Computed values

r²SCAN+rVV10 with HSE06 band edges run on Fm-3m NbN(100) on F-43m CuI(110) (remark: this method failed a lab check: a barrier's change between two metals on one substrate) finished: electron barrier height = 1.03 eV, hole barrier height = 1.53 eV
DFT-r2SCAN run on scandium vanadium oxide (Sc2V3O8) [#12] finished: largest atomic magnetic moment = 1.21 μB, μ0M = 0.00 T, magnitude of the spin polarization at the Fermi level = 0.00 %, FM stabilisation energy against the most favourable competing order = -15 meV per magnetic atom
DFT-r2SCAN run on melt-quenched amorphous O0.6Al0.4, Yb atom occupying an Al site (YbAl), site-to-site average (remark: the same calculation in HSE06 failed its lab check; a learned potential made the glass) finished: (+1/0) level relative to the valence band maximum = -0.08 eV, acceptor ionization energy (0/-1) = 3.42 eV
r²SCAN with HSE06 band edges run on La2OSeF2 [#166], O vacancy defect (VO) (remark: further charges may be stable) finished: zero-phonon line energy E_ZPL for capture of a hole by the defect with charge +1 = 2.02 eV, E_rel (h⁺ capture at q = +1) = 0.71 eV, ⟨ħω⟩ (h⁺ capture, initial q = +1) = 32 meV, lower limit on the Huang–Rhys factor for hole capture by a center of charge +1 = 21.8, classical barrier height Eb for nonradiative h⁺ capture at q = +1 = 0.61 eV, vertical emission energy for radiative hole capture by the +1 state = 1.31 eV
DFT-r2SCAN run on zircon VLuO4 finished: rms displacement of O along one axis at 0 K = 6.0 pm, rms displacement of O along one axis at 300 K = 9.3 pm, rms displacement of V along one axis at 0 K = 3.6 pm, rms displacement of V along one axis at 300 K = 6.5 pm, rms displacement of Lu along one axis at 0 K = 3.0 pm, rms displacement of Lu along one axis at 300 K = 6.8 pm
DFT-r2SCAN run on Ni-Ru-Ir compound Ni3Ru2Ir4 [#12] finished: electronic density of states at the Fermi level N(EF) = 1.06 per eV per atom
DFT-PBEsol run on yttrium niobium boride (YNb2B6) [#191] finished: frequency of the lowest Γ-point optical mode (negative values denote imaginary frequencies) = 208.2 cm⁻¹, ab-plane electron-phonon resistivity at 300 K = 8.625 μΩ·cm, c-axis resistivity due to electron-phonon scattering at 300 K = 10.76 μΩ·cm, λ = 0.340, electron mean free path λ (300 K) = 12.82 nm
DFT-r2SCAN run on strontium copper oxide (SrCu2O2) [#141] finished: inverse volume compressibility = 75.6 GPa
r²SCAN+rVV10 run on Rb3Se2S(11-21) slab [#189] finished: specific surface energy = 0.35 J/m2
DFT-r2SCAN run on nickel cobalt sulfide (NiCo5S8) [#216] finished: Ni RMS displacement per axis at 298 K = 0.076 Å, Co RMS displacement per axis at 298 K = 0.069 Å, S RMS displacement per axis at 298 K = 0.073 Å
DFT-r2SCAN run on aluminum tungsten oxide (Al2WO6) [#162], at a pressure of 5 GPa finished: atomic volume = 9.1 Å^3/atom
DFT-r2SCAN run on scandium titanium tantalum carbide (ScTi2TaC4) [#139] finished: absorptive part of the interband relative permittivity at 3 eV = 14, absorptive part of the interband relative permittivity at 5 eV = 9.8